Computed values

crystal & symmetry & theory & result \\
\hline
Zn$_{2}$SnGeO$_{6}$ & R3 & rigid-ion Morse (force field) & unit cell volume (hexagonal axes, 30 atoms) 313.5 Å³ \\
C15 LaRh$_{2}$ & Fd-3m & vdW-DF-cx & unit cell volume 437.5 Å³; number of formula units Z 8 \\
W2TeSe3 & Pm & r2SCAN+rVV10 & unit cell volume 269.2 Å³; number of formula units Z 2; volume per atom 22.43 Å³ \\
barium carbonate & R32 & GGA-PBEsol & unit cell volume (hexagonal axes, 15 atoms) 254.1 Å³ \\
Sn$_{2}$SSe & Cm & GGA-PBEsol & unit cell volume 787.8 Å³; number of formula units Z 8; volume per atom 24.62 Å³ \\
ScAl3N4 & Amm2 & SOGGA & unit cell volume (16 atoms) 181.9 Å³; volume per atom 11.37 Å³ \\
V$_{2}$Sn$_{3}$Te$_{10}$ & C2/m & rVV10 & unit cell volume 922.2 Å³; number of atoms in the cell 30; volume per atom 30.74 Å³ \\
BaMg$_{3}$ & P6$_{3}$/mmc & PET-OMAD-S (machine-learned potential) & unit cell volume (Z = 2) 252.1 Å³ \\